Computed values

Calculations on Mg3Sb2 (magnesium antimonide) (P-3m1) (T/K = 300) with r²SCAN+rVV10 yield a wavenumber below which vibrational modes carry 50% of the heat current of 50 cm⁻¹ and a wavenumber below which vibrational modes carry 90% of the heat current of 114 cm⁻¹.
With r²SCAN+rVV10, we obtain for the barium cadmium antimonide Ba2Cd2Sb3 (C2/m) (T/K = 300) a wavenumber below which vibrational modes carry 50% of the heat current of 27 cm⁻¹ and a wavenumber below which vibrational modes carry 90% of the heat current of 68 cm⁻¹.
With r2SCAN, we obtain for Ca2TeO5 (C2/c) (T/K = 300) a wavenumber below which vibrational modes carry 50% of the heat current of 77 cm⁻¹ and a wavenumber below which vibrational modes carry 90% of the heat current of 245 cm⁻¹.
Calculations on the barium magnesium arsenide Ba3Mg2As4 (C2/m) (T/K = 600) with r²SCAN+rVV10 yield a wavenumber below which vibrational modes carry 50% of the heat current of 43 cm⁻¹ and a wavenumber below which vibrational modes carry 90% of the heat current of 99 cm⁻¹.